DFT (PBEsol) run on Ba2Ca2O8Pd3Zn [P4/mmm] finished: unit cell volume = 245.9 Å³, number of atoms in the cell = 16
PET-OMAD-S (machine-learned potential) run on V2P [I4/mcm] finished: unit-cell volume (12 atoms) = 145.8 Å³, volume per atom = 12.15 Å³
DFT (PBEsol) run on CsCuC2 [P4/mmm] finished: cell volume V = 110.2 Å³, number of atoms in the cell = 4, volume per atom = 27.54 Å³
DFT (r2SCAN) run on La2MnS6Ti [P2_1/c] finished: conventional cell volume (20 atoms) = 430.8 Å³
DFT (r2SCAN) run on ordered Sc4CNSe1.5S0.5 [C2/m] finished: volume of the conventional unit cell (32 atoms) = 500.7 Å³, volume per atom = 15.65 Å³
r²SCAN+D4 run on LiPt [P-6m2] finished: volume of the unit cell = 26.92 Å³, number of atoms in the cell = 2, volume per atom = 13.46 Å³
DFT (r2SCAN) run on GaNi2Y [P6_3/mmc] finished: cell volume V = 130.4 Å³, number of atoms in the cell = 8
rigid-ion Morse (force field) run on O2Zr [P4_2/nmc] (remark: doubtful: this method may have relaxed the cell to another structure than the given one) finished: conventional cell volume = 66.04 Å³, number of atoms in the cell = 6
DFT (r2SCAN) run on Li2CaPaS4 [I-4m2] finished: unit cell volume (16 atoms) = 342.1 Å³
r²SCAN+rVV10 run on FrCuNpTe3 [Cmcm] finished: volume of the unit cell (Z = 4) = 849.4 Å³, volume per atom = 35.39 Å³
DFT (PBEsol) run on BaCdSn [P6_3/mmc] finished: cell volume V (6 atoms) = 196.0 Å³
DFT (PBEsol) run on AuHfTa [P4/nmm] finished: cell volume = 110.5 Å³, number of atoms in the cell = 6
r²SCAN+U run on FLi2NiO2 [Immm] finished: unit cell volume = 100.7 Å³, number of atoms in the cell = 12, volume per atom = 8.390 Å³
DFT (PBE) run on As3Ga3MgMn6 [P-6m2] finished: conventional cell volume (Z = 1) = 189.2 Å³, volume per atom = 14.56 Å³
DFT (r2SCAN) run on B1 TeY finished: unit cell volume (Z = 4) = 234.3 Å³
DFT (PBE) run on Br4Cs4ITl [P-1] finished: volume of the unit cell = 995.4 Å³, number of atoms in the cell = 20, volume per atom = 49.77 Å³
hybrid DFT (HSE06) run on ordered Mg0.4Cd0.6Se0.8Te0.2 [Imm2] finished: volume of the conventional unit cell (20 atoms) = 583.6 Å³
AM05 run on Cd3PbSe4 [Pmmm] finished: cell volume V = 191.7 Å³, number of formula units Z = 1
HSE03 run on HfIn2 [P4/mmm] finished: unit-cell volume (3 atoms) = 71.29 Å³
DFT (r2SCAN) run on Cu3TeS [Im-3] finished: volume of the conventional unit cell (Z = 8) = 712.4 Å³
DFT (r2SCAN) run on F2Rb [Pa-3] finished: conventional cell volume = 273.6 Å³, number of atoms in the cell = 12, volume per atom = 22.80 Å³
DFT (PBE) run on K2(NH3)H2 [Cm] finished: unit cell volume (Z = 2) = 255.2 Å³
SevenNet-l3i5 (machine-learned potential) run on AsB2Ga2P3 [Pm] finished: volume of the unit cell = 129.0 Å³, number of formula units Z = 1, volume per atom = 16.13 Å³
rVV10 run on AlIn5P4Sb2 [P3m1] finished: cell volume V = 345.9 Å³, number of formula units Z = 1, volume per atom = 28.83 Å³
rev-vdW-DF2 run on GeSb2Se4 [R3m] finished: unit cell volume (hexagonal axes, Z = 3) = 557.9 Å³, volume per atom = 26.57 Å³
r²SCAN+rVV10 run on PtTe5 [P2/m] finished: unit cell volume (6 atoms) = 174.8 Å³, volume per atom = 29.14 Å³
r²SCAN+rVV10 run on In3Sc7 [Immm] finished: volume of the conventional unit cell (20 atoms) = 458.6 Å³
Stillinger-Weber (force field) run on Hg6SSe2Te3 [P3m1] finished: unit cell volume (12 atoms) = 362.6 Å³, volume per atom = 30.22 Å³
DFT (PBE) run on Ge2HfO16SiSn4 [Fmmm] finished: unit cell volume = 1085 Å³, number of formula units Z = 4
PBE+D3 run on β-O2Pb [P4_2/mnm] finished: unit cell volume = 89.58 Å³, number of formula units Z = 2, volume per atom = 14.93 Å³
r²SCAN+SOC run on AuC2SiTi4 [P-6m2] finished: unit-cell volume (Z = 1) = 106.6 Å³, volume per atom = 13.33 Å³
DFT (r2SCAN) run on ordered Hg0.5Zn0.5Se0.125S0.125Te0.75 [P1] finished: unit cell volume (16 atoms) = 479.6 Å³